Formula  Space group  System  Method  Remark  Result
antiperovskite Mg3BiN  -  Bi-site O (O_Bi)  r2SCAN with HSE06 band edges  -  number of unpaired electrons in the +1 charge state 0.00; number of unpaired electrons in the 0 charge state 1
GdZn2  Imma  -  r²SCAN  -  ratio of absorption cross-section to particle volume for a small sphere suspended in water at wavelengths of 400 to 700 nm 23 μm²/μm³; ratio of absorption cross-section to particle volume for a small sphere suspended in water at wavelengths of 700 to 1350 nm 5.9 μm²/μm³
BP7O10N6  P1  -  r2SCAN, static, by perturbation theory  -  maximum co-polarised NLO coefficient d in the static limit 2.65 pm/V; static powder d_eff 1.66 pm/V
corkite (PbFe3(PO4)(SO4)(OH)6)  -  -  HSE06  -  computed band-gap energy 3.7 eV
film of α-Al (100) on tetragonal AgLaOS (102)  -  -  r2SCAN+rVV10 with HSE06 band edges  this method failed a lab check: a barrier's change between two metals on one substrate  Schottky barrier to the conduction band 0.663 eV; Schottky barrier to the valence band 1.73 eV
NbCrB3  Cmcm  -  r²SCAN  -  size of the Cr NMR quadrupolar coupling CQ 8.85 MHz; highest NQR transition frequency for Cr 5.10 MHz
MnPt3Ni4  P4/mmm  +0.5% (001) biaxial strain  r²SCAN  not the ground state  net magnetization 1.0 μB/atom
CsLiIn2Cl8  R-3  -  r2SCAN+rVV10  -  EFG Vzz (Cs) 0.44 ×10²¹ V/m²; EFG asymmetry parameter η at the Cs site 0.00; size of the Cs NMR quadrupolar coupling CQ 0.037 MHz; highest NQR transition frequency for Cs 0.008 MHz; EFG Vzz (Li) -0.006 ×10²¹ V/m²; EFG asymmetry parameter η at the Li site 0.00